Calculated properties

[GGA-PBE] HoPt3 (Pm-3m): volume of the unit cell = 69.36 Å³, number of formula units Z = 1
[r²SCAN+rVV10] BaAc7Sb5Te2Se (R3m): volume of the unit cell (hexagonal axes) = 1826 Å³, number of formula units Z = 3
[GGA-PBEsol] PbGe4O9 (C2): volume of the unit cell (28 atoms) = 357.2 Å³, volume per atom = 12.76 Å³
[r2SCAN meta-GGA] tetragonal PtIn2 (I4/mcm): volume of the unit cell (Z = 4) = 245.4 Å³
[r2SCAN meta-GGA] Tl2Cr3O12 (Pbcn): volume of the unit cell (Z = 4) = 992.8 Å³
[r²SCAN+rVV10] monoclinic Rh2VTe6 (C2/m): volume of the unit cell = 463.3 Å³, number of formula units Z = 2
[rVV10] rhombohedral GaAlNSb (R3m): volume of the unit cell (hexagonal axes) = 234.8 Å³, number of atoms in the cell = 12, volume per atom = 19.57 Å³
[r2SCAN meta-GGA] Ti3W2C5 (R-3m): volume of the unit cell (hexagonal axes, 30 atoms) = 303.3 Å³